DFT results

MgCo2O3 in P3m1 by rigid-ion Morse (force field) -> unit-cell volume (6 atoms) 72.30 Å³
CsCl-type RuYb by r²SCAN -> volume of the conventional unit cell (2 atoms) 36.96 Å³
NiV₇ in Im3̄m, #229 by MEAM (force field) -> conventional cell volume (16 atoms) 211.7 Å³
NbCd3 in Pm-3m by r²SCAN -> cell volume V 77.88 Å³, number of formula units Z 1
Ru2RhNiAl4 in P4mm by HSE06 -> conventional cell volume (8 atoms) 102.6 Å³
Mg2CdZnO4 in P3m1 by r²SCAN -> conventional cell volume 102.9 Å³, number of formula units Z 1
ErIrGa in Pnma by r²SCAN -> unit cell volume 221.4 Å³, number of formula units Z 4
B₂CaGa₂O₇ in R32, #155 by PBEsol -> volume of the unit cell (hexagonal axes) 494.2 Å³, number of formula units Z 3, volume per atom 13.73 Å³